Calculated properties

- MnRh2Pt3 (space group C2/c): r2SCAN E_hull 60 meV atom⁻¹, cohesive energy per atom 5.47 eV per atom, density of states at the Fermi energy 1.05 per eV per atom, Sommerfeld constant without mass enhancement 14.82 mJ/(mol K²), D_calc 16.08 g/cc, energy of formation including the spin-orbit interaction -0.277 eV per atom
- Sc4NiRh (space group C2/c): r2SCAN E_hull 61 meV atom⁻¹, cohesive energy per atom 4.84 eV per atom, density of states at the Fermi energy 0.94 per eV per atom, Sommerfeld constant without mass enhancement 13.32 mJ/(mol K²), D_calc 4.76 g/cc
- K3Ca2PtO6 (space group C2/m): r2SCAN E_hull 17 meV atom⁻¹, cohesive energy per atom 4.33 eV per atom, density of states at the Fermi energy 0.52 per eV per atom, Sommerfeld constant without mass enhancement 14.5 mJ/(mol K²), D_calc 4.59 g/cc, energy of formation including the spin-orbit interaction -1.899 eV per atom
- CuZrSnS4 (space group Imma): r2SCAN E_hull 51 meV atom⁻¹, cohesive energy per atom 4.51 eV per atom, density of states at the Fermi energy 0.30 per eV per atom, Sommerfeld constant without mass enhancement 4.90 mJ/(mol K²), D_calc 4.51 g/cc, energy of formation including the spin-orbit interaction -0.981 eV per atom
- HfNi5B2 (space group Immm): r2SCAN E_hull 44 meV atom⁻¹, cohesive energy per atom 5.71 eV per atom, density of states at the Fermi energy 0.39 per eV per atom, Sommerfeld constant without mass enhancement 7.28 mJ/(mol K²), D_calc 9.93 g/cc, energy of formation including the spin-orbit interaction -0.458 eV per atom
- Sc6ZnIn3 (space group P21/m): r2SCAN E_hull 61 meV atom⁻¹, cohesive energy per atom 3.70 eV per atom, density of states at the Fermi energy 0.66 per eV per atom, Sommerfeld constant without mass enhancement 15.7 mJ/(mol K²), D_calc 5.12 g/cc
- Sr10InRu4O20 (space group I4/m): r2SCAN E_hull 1 meV atom⁻¹, cohesive energy per atom 5.32 eV per atom, density of states at the Fermi energy 0.05 per eV per atom, Sommerfeld constant without mass enhancement 4.5 mJ/(mol K²), D_calc 5.79 g/cc
- AgGa8Al6 (space group P-3): r2SCAN E_hull 122 meV atom⁻¹, cohesive energy per atom 3.03 eV per atom, density of states at the Fermi energy 0.30 per eV per atom, Sommerfeld constant without mass enhancement 10.6 mJ/(mol K²), D_calc 5.06 g/cc
- In4Sn2Bi5 (space group C2/m): r2SCAN+rVV10 E_hull 101 meV atom⁻¹, cohesive energy per atom 2.68 eV per atom, density of states at the Fermi energy 0.40 per eV per atom, Sommerfeld constant without mass enhancement 10.3 mJ/(mol K²), D_calc 8.49 g/cc, energy of formation including the spin-orbit interaction 0.076 eV per atom
- Ta3CSe3 (space group R-3): r2SCAN+rVV10 E_hull 82 meV atom⁻¹, cohesive energy per atom 6.64 eV per atom, density of states at the Fermi energy 0.39 per eV per atom, Sommerfeld constant without mass enhancement 6.37 mJ/(mol K²), D_calc 10.2 g/cc, energy of formation including the spin-orbit interaction -0.802 eV per atom
- Sc2PtSn (space group P21/m): r2SCAN E_hull 0.0 meV atom⁻¹, cohesive energy per atom 5.29 eV per atom, density of states at the Fermi energy 0.19 per eV per atom, Sommerfeld constant without mass enhancement 1.76 mJ/(mol K²), D_calc 8.06 g/cc, energy of formation including the spin-orbit interaction -1.036 eV per atom
- CoRh2Al4 (space group P4/mmm): r2SCAN E_hull 60 meV atom⁻¹, cohesive energy per atom 5.09 eV per atom, density of states at the Fermi energy 0.37 per eV per atom, Sommerfeld constant without mass enhancement 6.09 mJ/(mol K²), D_calc 6.23 g/cc